Compound, Symmetry, Theory, Result
NaMgPSO3·9H2O, P21, r2SCAN+rVV10, magnitude of e²qQ/h at the Mg site 1.21 MHz; highest-frequency Mg NQR line 0.331 MHz; V_zz at the P nucleus 1.47 ×10²¹ V/m²; EFG asymmetry parameter η at the P site 0.39; V_zz at the S nucleus 15.4 ×10²¹ V/m²; EFG asymmetry parameter η at the S site 0.00
K₆IBr₃Cl₂, #12, r2SCAN+rVV10, magnitude of e²qQ/h at the Cl site 0.383 MHz; highest-frequency Cl NQR line 0.193 MHz
lanthanum europium palladium arsenide (LaEuPd₂As₂), #164, r²SCAN, magnitude of e²qQ/h at the Eu site 51.6 MHz; highest-frequency Eu NQR line 15.4 MHz; V_zz at the As nucleus -9.63 ×10²¹ V/m²; EFG asymmetry parameter η at the As site 0.01; magnitude of e²qQ/h at the As site 72.4 MHz; highest-frequency As NQR line 36.2 MHz
matlockite-type EuIF, -, r2SCAN+rVV10, magnitude of e²qQ/h at the I site 77.0 MHz; highest-frequency I NQR line 23.1 MHz; V_zz at the F nucleus -0.25 ×10²¹ V/m²; EFG asymmetry parameter η at the F site 0.00
strontium lanthanum nickel arsenide (SrLaNi₂As₂), #164, r²SCAN, magnitude of e²qQ/h at the La site 23.4 MHz; highest-frequency La NQR line 5.02 MHz; V_zz at the Ni nucleus 3.50 ×10²¹ V/m²; EFG asymmetry parameter η at the Ni site 0.00; magnitude of e²qQ/h at the Ni site 13.7 MHz; highest-frequency Ni NQR line 6.85 MHz
zirconium cobalt phosphide (Zr₄CoP), #124, r²SCAN, magnitude of e²qQ/h at the Co site 8.81 MHz; highest-frequency Co NQR line 1.89 MHz; V_zz at the P nucleus 7.63 ×10²¹ V/m²; EFG asymmetry parameter η at the P site 0.00
SrLaCoRuO₆, #7, r2SCAN+U, magnitude of e²qQ/h at the La site 48.1 MHz; highest-frequency La NQR line 10.1 MHz; V_zz at the Co nucleus 9.06 ×10²¹ V/m²; EFG asymmetry parameter η at the Co site 0.33; magnitude of e²qQ/h at the Co site 92.0 MHz; highest-frequency Co NQR line 19.5 MHz
Fe2MnAl, P4mm, r²SCAN, magnitude of e²qQ/h at the Al site 2.89 MHz; highest-frequency Al NQR line 0.868 MHz
barium palladium germanide (BaPd₂Ge), #63, r²SCAN, magnitude of e²qQ/h at the Pd site 172 MHz; highest-frequency Pd NQR line 51.0 MHz; V_zz at the Ge nucleus 3.83 ×10²¹ V/m²; EFG asymmetry parameter η at the Ge site 0.22; magnitude of e²qQ/h at the Ge site 18.2 MHz; highest-frequency Ge NQR line 3.02 MHz
rubidium potassium sodium bromide (Rb₂KNaBr₄), #10, r2SCAN+rVV10, magnitude of e²qQ/h at the Na site 0.437 MHz; highest-frequency Na NQR line 0.219 MHz
intermetallic VPd₄Pt₄, #139, r²SCAN, magnitude of e²qQ/h at the Pd site 48.0 MHz; highest-frequency Pd NQR line 13.7 MHz
LiSrLa₃MnO₈, #38, r2SCAN+U, magnitude of e²qQ/h at the Sr site 8.20 MHz; highest-frequency Sr NQR line 1.28 MHz; V_zz at the Mn nucleus 9.05 ×10²¹ V/m²; EFG asymmetry parameter η at the Mn site 0.01; magnitude of e²qQ/h at the Mn site 72.2 MHz; highest-frequency Mn NQR line 21.7 MHz
PaOS, P4/nmm, r²SCAN, magnitude of e²qQ/h at the S site 3.77 MHz; highest-frequency S NQR line 1.89 MHz
ruthenium aluminum germanide (Ru₂AlGe), #51, r²SCAN, magnitude of e²qQ/h at the Ge site 8.17 MHz; highest-frequency Ge NQR line 1.36 MHz
calcium scandium platinum arsenide (Ca₂ScPt₇As₃), #119, r²SCAN, magnitude of e²qQ/h at the Sc site 1.22 MHz; highest-frequency Sc NQR line 0.260 MHz
HfTiNi₂Cu₂Al₂, #115, r²SCAN, magnitude of e²qQ/h at the Ti site 5.14 MHz; highest-frequency Ti NQR line 1.10 MHz; V_zz at the Ni nucleus 0.44 ×10²¹ V/m²; EFG asymmetry parameter η at the Ni site 0.79; magnitude of e²qQ/h at the Ni site 1.71 MHz; highest-frequency Ni NQR line 0.940 MHz
barium scandium aluminum telluride (Ba₂ScAlTe₅), #36, r2SCAN+rVV10, magnitude of e²qQ/h at the Al site 4.32 MHz; highest-frequency Al NQR line 1.23 MHz
intermetallic Zr₂MoIr, #123, r²SCAN, magnitude of e²qQ/h at the Mo site 2.85 MHz; highest-frequency Mo NQR line 0.854 MHz
RaAg2GeSe4, I222, r2SCAN+rVV10, magnitude of e²qQ/h at the Ge site 4.45 MHz; highest-frequency Ge NQR line 0.742 MHz; V_zz at the Se nucleus 29.4 ×10²¹ V/m²; EFG asymmetry parameter η at the Se site 0.71
CsReCl6, C2/c, r2SCAN+rVV10, magnitude of e²qQ/h at the Re site 536 MHz; highest-frequency Re NQR line 156 MHz
strontium copper neptunium sulfide (SrCuNpS₃), #63, r²SCAN, magnitude of e²qQ/h at the Cu site 6.90 MHz; highest-frequency Cu NQR line 3.87 MHz
intermetallic SrCaPtZn, #38, r²SCAN, magnitude of e²qQ/h at the Ca site 1.90 MHz; highest-frequency Ca NQR line 0.378 MHz; V_zz at the Zn nucleus 6.75 ×10²¹ V/m²; EFG asymmetry parameter η at the Zn site 0.49; magnitude of e²qQ/h at the Zn site 19.9 MHz; highest-frequency Zn NQR line 5.72 MHz
Zr₃CoIr₂ZnAl₂, #38, r²SCAN, magnitude of e²qQ/h at the Zn site 4.69 MHz; highest-frequency Zn NQR line 1.34 MHz; V_zz at the Al nucleus 0.77 ×10²¹ V/m²; EFG asymmetry parameter η at the Al site 0.23; magnitude of e²qQ/h at the Al site 2.72 MHz; highest-frequency Al NQR line 0.808 MHz
cesium strontium calcium fluoride (Cs₂SrCaF₆), #123, r²SCAN, magnitude of e²qQ/h at the Sr site 33.3 MHz; highest-frequency Sr NQR line 5.55 MHz; V_zz at the Ca nucleus -2.51 ×10²¹ V/m²; EFG asymmetry parameter η at the Ca site 0.00; magnitude of e²qQ/h at the Ca site 2.48 MHz; highest-frequency Ca NQR line 0.531 MHz
intermetallic Sr₂Au₄Zn₃In, #115, r²SCAN, magnitude of e²qQ/h at the In site 68.5 MHz; highest-frequency In NQR line 11.4 MHz
LiCl₂F₈, #15, r2SCAN+rVV10, magnitude of e²qQ/h at the Cl site 120 MHz; highest-frequency Cl NQR line 60.1 MHz
La₂Zr₂O₅Te₂, #139, r2SCAN+rVV10, magnitude of e²qQ/h at the Zr site 20.4 MHz; highest-frequency Zr NQR line 6.11 MHz; V_zz at the Te nucleus 9.09 ×10²¹ V/m²; EFG asymmetry parameter η at the Te site 0.00
intermetallic SmPdAl, #62, r²SCAN, magnitude of e²qQ/h at the Al site 4.17 MHz; highest-frequency Al NQR line 1.24 MHz
strontium bismuth telluride (SrBi₂Te₄), #63, r2SCAN+rVV10, magnitude of e²qQ/h at the Bi site 119 MHz; highest-frequency Bi NQR line 19.8 MHz
tantalum nickel germanide (Ta₂Ni₃Ge), #194, r²SCAN, magnitude of e²qQ/h at the Ni site 2.36 MHz; highest-frequency Ni NQR line 1.27 MHz; V_zz at the Ge nucleus -1.95 ×10²¹ V/m²; EFG asymmetry parameter η at the Ge site 0.00; magnitude of e²qQ/h at the Ge site 9.24 MHz; highest-frequency Ge NQR line 1.54 MHz
barium strontium lead iodide (BaSr₂PbI₈), #10, r2SCAN+rVV10, magnitude of e²qQ/h at the Sr site 7.71 MHz; highest-frequency Sr NQR line 1.21 MHz; V_zz at the Pb nucleus 5.49 ×10²¹ V/m²; EFG asymmetry parameter η at the Pb site 0.11
strontium gold aluminum silicide (Sr₂Au₆AlSi), #166, r²SCAN, magnitude of e²qQ/h at the Al site 8.08 MHz; highest-frequency Al NQR line 2.42 MHz; V_zz at the Si nucleus 2.31 ×10²¹ V/m²; EFG asymmetry parameter η at the Si site 0.00